Calculated properties

PdNb2S6 [C2/m, no. 12], point defect Cl_{S} (site 1 of 3), doped with 5.56% chlorine / HSE06+D3(BJ) / DOS near EF (about ±0.4 eV): 0.115 states/eV per atom
NiSi (111) [Pnma] with a Zr (0001) [P6_3/mmc] overlayer, coincidence cell 4 / r2SCAN+rVV10 / minimum distance across the interface d_min: 2.49 Å
TlNbOCl4 [Pbca, no. 61] / HSE / calculated electronic band gap: 2.94 eV
ordered Sn0.8Ge0.2Te [I4, no. 79] / HISS / average volume per atom: 31.4 A^3/atom
La3Si [Pnma, no. 62] / r²SCAN / maximum sphere-projected spin moment: 0.22 Bohr magnetons
ScAl3 [I4/mmm, no. 139] / r²SCAN / (ρλ)_max (worst transport axis): 15.0 ×10⁻¹⁶ Ω m²
Zr3Se4 [Cmmm, no. 65] / r²SCAN / unscreened free-carrier plasma energy ħω_p: 4.55 eV / lowest bare plasma energy over all polarisations: 4.06 eV / lowest plasmon frequency: 19.43 eV / plasmonic figure of merit −ε′/ε″ at 633 nm: 0.92 / solar absorptivity of the opaque material: 44 % / visible light transmittance of a 10 nm film: 67 %
monoclinic GeP, hole carriers / HSE06 + spin-orbit coupling / S (900 K, doping 1e+18 cm⁻³): 578 uV/K / S (900 K, doping 1e+19 cm⁻³): 402 uV/K / S (900 K, doping 1e+20 cm⁻³): 209 uV/K / S (900 K, doping 1e+21 cm⁻³): 54 uV/K
Bi2GeTe4 [R-3m, no. 166], hole carriers / r2SCAN + spin-orbit coupling (remark: The undoped crystal's own electrons and holes change the coefficient by 10 μV/K or more up to 10¹⁹ per cm³ at 300 K, up to 10²⁰ at 600 K and up to 10²⁰ at 900 K, and the second set's often at heavier doping and lower temperature too. Those values hang on the gap, and on giving electrons and holes the same relaxation time. r2SCAN usually makes a gap too narrow. HSE06 gives these bands a gap of 0.07 eV) / maximum power factor divided by relaxation time at 300 K: 19 ×10¹⁰ W/(m K² s) / maximum power factor divided by relaxation time at 600 K: 48 ×10¹⁰ W/(m K² s) / maximum power factor divided by relaxation time at 900 K: 73 ×10¹⁰ W/(m K² s)
CoNiCu3Al5 [Cm, no. 8] / PET-OMat-S (machine-learned potential) / enthalpy of formation: -0.34 eV/atom
Fe2MoAl [Fm-3m, no. 225], (100) face, MoAl-terminated, with 2 Fe beneath and, on the other side, terminated by 2 Fe, with MoAl beneath / r²SCAN / mean surface excess energy per unit area: 2.66 J/m² / average isotropic surface stress (positive = tensile): 3.1 N/m
UCu2P2 [P-3m1, no. 164], (11-20) face, t_film = 3.8 Å / rev-vdW-DF2+SOC / calculated electronic band gap: 0.00 eV